Simulation summary

orthorhombic CuSc₂O₆Te (Pbca, no. 61) was studied in r²SCAN+rVV10, where its computed E_g (direct) equals 1.50 eV.